Computed values

formula, space group, case, functional, result
orthorhombic Ag2PtPdSr2Ge4, "C222, #21", -, PBEsol+DMFT, Sommerfeld constant 9.77 mJ/(mol K²)
CaCo2SiP, I4mm, "(100) surface, 5.7 Å film", PBEsol+DMFT, Sommerfeld constant 13.435 mJ/(mol K²)
In2SbSe2, P-3m1, -, "r²SCAN+rVV10, harmonic, at constant volume", harmonic heat capacity CV at 298 K (r2SCAN) 120.0 J/(mol K)
antiperovskite Sc3BPb, -, -, PET-OMAD-S (machine-learned potential), lowest Γ-point phonon frequency excluding acoustic modes (imaginary reported as negative) 107.4 1/cm; directionally averaged linear coefficient of thermal expansion (CTE) at 300 K 10.18 10⁻⁶/K; average Grüneisen parameter at 300 K 1.327; Cp at 300 K 111.10 J/(mol K); entropy (298.15 K) 149.65 J/(mol K)
rhombohedral Ta3TiSc3N8, "R-3m, #166", -, r2SCAN meta-GGA, E_hull 62 meV/atom; cohesive energy Ec 6.99 eV/atom; density of states at the Fermi energy 0.24 per eV per atom; unrenormalised electronic heat capacity coefficient 8.4 mJ/(mol K²); mass density 8.30 g/cm^3; DFT+SOC formation energy -1.721 eV/atom
tetragonal Ga4ZnSc5, "P4/mmm, #123", -, r2SCAN meta-GGA, E_hull 45 meV/atom; cohesive energy Ec 3.89 eV/atom; density of states at the Fermi energy 0.47 per eV per atom; unrenormalised electronic heat capacity coefficient 11.2 mJ/(mol K²); mass density 5.09 g/cm^3
monoclinic In2Ni2Sr(110) surface, "C2/m, #12", 11.4 Å slab, PBEsol+DMFT, Sommerfeld constant 9.225 mJ/(mol K²)
cubic AuMg2Sc, "F-43m, #216", -, r2SCAN meta-GGA, E_hull 52 meV/atom; cohesive energy Ec 3.17 eV/atom; density of states at the Fermi energy 0.42 per eV per atom; unrenormalised electronic heat capacity coefficient 4.00 mJ/(mol K²); mass density 6.30 g/cm^3; DFT+SOC formation energy -0.471 eV/atom
monoclinic Ni3Te4, "C2/m, #12", pressurized to 4.5 GPa, PBEsol+DMFT, Sommerfeld constant 10.052 mJ/(mol K²)
monoclinic Ag3SbSe2S2, "C2, #5", -, r²SCAN+rVV10, molar heat capacity at constant volume at 50 K 90.4 J/(mol K); molar heat capacity at constant volume at 100 K 141.6 J/(mol K); molar heat capacity at constant volume at 200 K 179.2 J/(mol K); molar heat capacity at constant volume at 298 K 189.6 J/(mol K); molar heat capacity at constant volume at 600 K 196.8 J/(mol K); molar heat capacity at constant volume at 1000 K 198.4 J/(mol K)
ilmenite-type SnTiO3, -, -, r²SCAN+rVV10, molar heat capacity at constant volume at 50 K 17.5 J/(mol K); molar heat capacity at constant volume at 100 K 41.0 J/(mol K); molar heat capacity at constant volume at 200 K 77.0 J/(mol K); molar heat capacity at constant volume at 298 K 97.0 J/(mol K); molar heat capacity at constant volume at 600 K 116.0 J/(mol K); molar heat capacity at constant volume at 1000 K 121.5 J/(mol K)
tetragonal InRhTi2, "P4/mmm, #123", -, r2SCAN meta-GGA, E_hull 49 meV/atom; cohesive energy Ec 4.82 eV/atom; density of states at the Fermi energy 0.93 per eV per atom; unrenormalised electronic heat capacity coefficient 8.76 mJ/(mol K²); mass density 7.64 g/cm^3